PBEsol gives Fe3As2O8 in P-1 a unit cell volume of 159.8 Å³ and a number of formula units Z of 1.
r2SCAN predicts that Mn2Ni2PdCu in I4/mmm has a unit cell volume of 306.8 Å³, a number of formula units Z of 4 and a volume per atom of 12.78 Å³.